Calculated properties

Compound; Space group; Case; Theory; Density of states N(E) averaged over approximately EF ± 0.2 eV [states/eV per atom]
(010) orthorhombic Pt6Cu5Al surface; Cmmm; 17.6 Å thick film; r2SCAN; 0.485